Computed values

MnAs2S4 in C2/m, at 300 K; r2SCAN+rVV10; median velocity of phonons carrying heat along the worst-conducting direction: 1.6 km s⁻¹; median relaxation time τ of the heat carriers in the most thermally resistive direction: 15 ps
orthorhombic Ca₂HfO₄ in Pbam, orthorhombic, at T = 600 K; r²SCAN; median velocity of phonons carrying heat along the worst-conducting direction: 2.3 km s⁻¹; median relaxation time τ of the heat carriers in the most thermally resistive direction: 6.2 ps
Ti₃AlC₂ MAX phase, at T = 300 K; r²SCAN; median velocity of phonons carrying heat along the worst-conducting direction: 2.5 km s⁻¹; median relaxation time τ of the heat carriers in the most thermally resistive direction: 15 ps
LiU3O8 in Amm2, at 600 K; r2SCAN+U; median velocity of phonons carrying heat along the worst-conducting direction: 1.9 km s⁻¹; median relaxation time τ of the heat carriers in the most thermally resistive direction: 4.3 ps
rhombohedral Rb₂TiTeO₆ in R3, rhombohedral, at T = 300 K; r²SCAN; median velocity of phonons carrying heat along the worst-conducting direction: 1.6 km s⁻¹; median relaxation time τ of the heat carriers in the most thermally resistive direction: 8.9 ps
monoclinic RhSeF in C2/m, monoclinic, at T = 600 K; r2SCAN+rVV10; median group speed of heat-carrying modes in the direction of best heat conduction: 2.1 km s⁻¹; median phonon scattering time for heat-carrying modes in the direction of best heat conduction: 6.1 ps
K2ScSi4O10F in I4/m, at 300 K; r²SCAN; median heat-carrier speed: 2.1 km s⁻¹
monoclinic HfS₃ in P2₁/m, monoclinic, at T = 600 K; r2SCAN+rVV10; median group speed of heat-carrying modes in the direction of best heat conduction: 2.5 km s⁻¹; median phonon scattering time for heat-carrying modes in the direction of best heat conduction: 14 ps
trigonal RbFe(SO₄)₂ in P3̄, trigonal, at T = 300 K; r2SCAN+U; median velocity of phonons carrying heat along the worst-conducting direction: 1.7 km s⁻¹
rhombohedral Zn₃InAlO₆ in R3m, rhombohedral, at T = 600 K; r²SCAN; median group speed of heat-carrying modes in the direction of best heat conduction: 2.4 km s⁻¹; median phonon scattering time for heat-carrying modes in the direction of best heat conduction: 12 ps
ilmenite NaSbO₃, at T = 300 K; r²SCAN; median group speed of heat-carrying modes in the direction of best heat conduction: 2.9 km s⁻¹; median phonon scattering time for heat-carrying modes in the direction of best heat conduction: 12 ps
trigonal BaPdTeO₆ in P312, trigonal, at T = 600 K; r²SCAN; median group speed of heat-carrying modes in the direction of best heat conduction: 2.0 km s⁻¹; median phonon scattering time for heat-carrying modes in the direction of best heat conduction: 4.6 ps